Computed values

monoclinic BiAgRbCl6 (C2, monoclinic) was studied in r2SCAN+rVV10, where its largest spin moment within a sphere equals 0.40 μB.

Within r2SCAN+rVV10, monoclinic C9H24Ga2N2 (P2/c, monoclinic) is found to have a shear modulus of 6.1 GPa, a Young's modulus of 15.2 GPa, a Poisson ratio of 0.25, a density of 1.60 g/cm³, a hydrostatic bulk modulus of 10.0 GPa and a universal anisotropy index of 0.29.